Formula & Symmetry & lab value & Theory & Remark & Result \\
\hline
BaZn(CO$_{3}$)$_{2}$ & R$\bar{3}$ & - & DFT (r2SCAN) & - & energy above the convex hull 25 meV/atom; cohesive energy E$_{c}$ 5.56 eV atom⁻¹; density 4.32 g/cm^3 \\
LaYS$_{3}$ & P2$_{1}$/m & - & r²SCAN+rVV10 & - & energy above the convex hull 38 meV/atom; cohesive energy E$_{c}$ 6.02 eV atom⁻¹; density 4.31 g/cm^3 \\
parabrandtite (Ca$_{2}$Mn(AsO$_{4}$)$_{2}$·2H$_{2}$O) & - & density 3.55 g/cm³ (parabrandtite, measured specific gravity) & r²SCAN+U & - & energy above the convex hull 0.0 meV/atom; density 3.62 g/cm^3 \\
AuSeO3 & P-1 & - & r²SCAN+rVV10 & - & energy above the convex hull 33 meV/atom; cohesive energy E$_{c}$ 3.51 eV atom⁻¹; density 7.07 g/cm^3; ΔE$_{f}$ with SOC -0.500 eV atom⁻¹ \\
C$_{18}$H$_{36}$B$_{20}$Cu$_{2}$ & P$\bar{1}$ & - & r²SCAN+rVV10 & - & energy above the convex hull 143 meV/atom; cohesive energy E$_{c}$ 4.75 eV atom⁻¹; density 1.46 g/cm^3 \\
SrFeRhO$_{6}$ & P312 & - & r²SCAN+U & - & energy above the convex hull 98 meV/atom; density 4.83 g/cm^3 \\
MgAl$_{4}$O$_{7}$ & C2/c & MgAl4O7 (spinel, Fd-3m): density 3.63 g/cm³ (synthetic, alumina-rich) & DFT (r2SCAN) & - & energy above the convex hull 54 meV/atom; cohesive energy E$_{c}$ 6.22 eV atom⁻¹; density 3.00 g/cm^3 \\
C$_{2}$H$_{6}$ClCuSe & P2$_{1}$/c & - & r²SCAN+rVV10 & - & energy above the convex hull 66 meV/atom; cohesive energy E$_{c}$ 3.66 eV atom⁻¹; density 2.71 g/cm^3 \\
TlAs$_{3}$O$_{8}$ & P$\bar{3}$ & - & DFT (r2SCAN) & - & energy above the convex hull 13 meV/atom; cohesive energy E$_{c}$ 4.01 eV atom⁻¹; density 5.26 g/cm^3; ΔE$_{f}$ with SOC -1.207 eV atom⁻¹ \\
Ag$_{2}$HgSnTeS$_{3}$ & Cm & - & r²SCAN+rVV10 & - & energy above the convex hull 49 meV/atom; cohesive energy E$_{c}$ 3.03 eV atom⁻¹; density 6.05 g/cm^3; ΔE$_{f}$ with SOC -0.243 eV atom⁻¹ \\
MgSnO3 & R3c & - & DFT (r2SCAN) & - & energy above the convex hull 6 meV/atom; cohesive energy E$_{c}$ 5.01 eV atom⁻¹; density 5.70 g/cm^3; ΔE$_{f}$ with SOC -2.308 eV atom⁻¹ \\
MgRuO4 & P2/c & - & DFT (r2SCAN) & - & energy above the convex hull 43 meV/atom; cohesive energy E$_{c}$ 4.83 eV atom⁻¹; density 4.89 g/cm^3 \\
C$_{8}$H$_{4}$O$_{4}$Zn & P2$_{1}$/c & - & r²SCAN+rVV10 & - & energy above the convex hull 192 meV/atom; cohesive energy E$_{c}$ 5.47 eV atom⁻¹; density 2.17 g/cm^3 \\
C$_{13}$H$_{12}$S$_{2}$ & P2$_{1}$2$_{1}$2 & - & r²SCAN+rVV10 & - & energy above the convex hull 150 meV/atom; cohesive energy E$_{c}$ 4.97 eV atom⁻¹; density 1.45 g/cm^3 \\
Cd$_{3}$(PO$_{4}$)$_{2}$ & P2$_{1}$/c & density 5.17 g/cm³ & DFT (r2SCAN) & - & energy above the convex hull 0.0 meV/atom; cohesive energy E$_{c}$ 4.56 eV atom⁻¹; density 5.05 g/cm^3 \\
Ge$_{7}$Si$_{9}$ & Pm & - & DFT (r2SCAN) & - & energy above the convex hull 8 meV/atom; cohesive energy E$_{c}$ 4.31 eV atom⁻¹; density 3.73 g/cm^3 \\
Na2Ni(CN)4·3H2O & P-1 & - & r²SCAN+rVV10 & - & energy above the convex hull 172 meV/atom; cohesive energy E$_{c}$ 4.55 eV atom⁻¹; density 1.90 g/cm^3 \\
C2H8ONI & P-1 & - & r²SCAN+rVV10 & - & energy above the convex hull 100 meV/atom; cohesive energy E$_{c}$ 3.75 eV atom⁻¹; density 2.36 g/cm^3; ΔE$_{f}$ with SOC -0.424 eV atom⁻¹ \\
Tl$_{2}$CeSmS$_{4}$ & P2/m & - & r²SCAN+rVV10 & 4f levels left out & energy above the convex hull 1 meV/atom; density 6.25 g/cm^3; total magnetization excluding the 4f moments of samarium 1 μB per formula unit \\
C$_{22}$H$_{19}$NOSe & P1 & - & r²SCAN+rVV10 & - & energy above the convex hull 190 meV/atom; cohesive energy E$_{c}$ 5.12 eV atom⁻¹; density 1.49 g/cm^3 \\
TlAcGeS$_{4}$ & P2$_{1}$/m & - & r²SCAN+rVV10 & - & energy above the convex hull 0.0 meV/atom; cohesive energy E$_{c}$ 4.48 eV atom⁻¹; density 5.61 g/cm^3; ΔE$_{f}$ with SOC -1.235 eV atom⁻¹ \\
CsAuF$_{4}$ & Immm & - & DFT (r2SCAN) & - & energy above the convex hull 0.0 meV/atom; cohesive energy E$_{c}$ 3.24 eV atom⁻¹; density 5.95 g/cm^3; ΔE$_{f}$ with SOC -1.985 eV atom⁻¹ \\
NiIr$_{2}$F$_{8}$ & C2/m & - & r²SCAN+U & - & energy above the convex hull 181 meV/atom; density 7.66 g/cm^3; ΔE$_{f}$ with SOC -1.620 eV atom⁻¹ \\
Ca$_{5}$As$_{2}$OS & Cmc2$_{1}$ & - & DFT (r2SCAN) & - & energy above the convex hull 93 meV/atom; cohesive energy E$_{c}$ 4.41 eV atom⁻¹; density 3.17 g/cm^3 \\